{"compound": "Ti3Ni4Sb4", "space_group": "I-42m", "method": "r2SCAN shifted to the HSE06 gap", "RI (long-wavelength limit)": 4.36, "electronic dielectric constant": 19.0, "refractive index at 589 nm": 5.02, "long-wavelength birefringence": 0.031, "birefringence value (Δn) at λ = 589 nm": 0.889, "threshold energy for direct absorption of 1 per micrometer [eV]": 1.31}
{"compound": "C18H12N2O2", "space_group": "P-1", "method": "r2SCAN+rVV10 shifted to the HSE06 gap", "RI (long-wavelength limit)": 2.11, "electronic dielectric constant": 4.46, "refractive index at 589 nm": 2.78, "long-wavelength birefringence": 1.024, "birefringence value (Δn) at λ = 589 nm": 2.461, "threshold energy for direct absorption of 1 per micrometer [eV]": 1.82}
{"compound": "La2Se3", "space_group": "P-3m1", "method": "r2SCAN+rVV10 shifted to the HSE06 gap", "RI (long-wavelength limit)": 2.66, "electronic dielectric constant": 7.07, "refractive index at 589 nm": 2.92, "long-wavelength birefringence": 0.042, "birefringence value (Δn) at λ = 589 nm": 0.034, "threshold energy for direct absorption of 1 per micrometer [eV]": 2.63}
{"compound": "NaZnVCl6", "space_group": "P-31c", "method": "r2SCAN+U shifted to the HSE06 gap", "RI (long-wavelength limit)": 1.82, "electronic dielectric constant": 3.30, "refractive index at 589 nm": 1.86, "long-wavelength birefringence": 0.048, "birefringence value (Δn) at λ = 589 nm": 0.058, "νd": 22}